CoPt₆In (P4/mmm, #123), +1% (001) biaxial strain by PBEsol+DMFT (remark: not the ground state) → Sommerfeld coefficient γ 79.208 mJ/(mol K²)
SrAl₂P₂ (P6₃/mmc, #194) by DFT (PBEsol) → entropy at 298.15 K 132.20 J/(mol K)